Within r2SCAN, Y₂Mn₂FeCoGe₄ in C222 is found to have a unit cell volume of 342.3 Å³, a number of atoms in the cell of 20 and a volume per atom of 17.12 Å³.
GaSb2BP4 in Pm was studied in PBEsol, where its unit cell volume (8 atoms) equals 168.7 Å³ and its volume per atom equals 21.08 Å³.
Within LDA, Ni₃CuAl₄ in Cmmm is found to have a unit cell volume of 184.3 Å³ and a number of formula units Z of 2.
AuAg₄ in I4/mmm was studied in PBEsol, where its unit cell volume (10 atoms) equals 167.0 Å³.
Te (tellurium) in Pm3̄m was studied in LDA, where its unit cell volume (1 atom) equals 30.72 Å³.
LaRhNiSnAs in P4/nmm was studied in SevenNet-0 (machine-learned potential), where its unit cell volume equals 196.3 Å³ and its number of formula units Z equals 2.
Within r²SCAN+D3(BJ), MgAl₂S₄ (magnesium thioaluminate) in R3̄m is found to have a unit cell volume (hexagonal axes, 21 atoms) of 426.5 Å³ and a volume per atom of 20.31 Å³.
Pd₈AlSb₂ in Immm was studied in r2SCAN, where its unit cell volume equals 359.5 Å³ and its number of formula units Z equals 2.